Calculated properties

DFT (r2SCAN) run on Li2SiSe3 (Cmc21) finished: electron effective mass mn* (density of states) = 1.6 m₀, conduction-band effective DOS at room temperature = 5.1e+19 cm^-3, ΔE to next CB = 0.21 eV, mh* = 1.3 m₀, hole DOS effective mass = 2.7 m₀, effective valence band density of states (300 K) = 1.1e+20 cm^-3
r2SCAN+rVV10 run on orthorhombic Rb2HgSe2 (#72) finished: electron effective mass mn* (density of states) = 0.28 m₀, conduction-band effective DOS at room temperature = 3.7e+18 cm^-3, ΔE to next CB = 0.83 eV, mh* = 2.3 m₀, hole DOS effective mass = 3.5 m₀, effective valence band density of states (300 K) = 1.7e+20 cm^-3